Simulation summary

K3CuO2F2 (Immm, #71) was studied in hybrid DFT (HSE06), where its computed band gap equals 3.1 eV.
Within DFT (r2SCAN), Ag6ZnIn (R-3, #148) is found to have a width of the photon-energy range with hyperbolic dispersion of 0.00 eV and an absorptive part ε2 of the interband dielectric function averaged from 800 to 2500 nm of 23.
Within hybrid DFT (HSE06), Rb3WCl2F6 (P-3m1) is found to have a largest sphere-integrated W moment magnitude of 0.44 Bohr magnetons.
In5PAs2Sb2 (Imm2, #44) (+1.2% shear, axes [100] and [001]) was studied in DFT (r2SCAN), where its lowest q = 0 optical phonon frequency ν_opt (minus sign if imaginary) equals 40.11 cm^-1.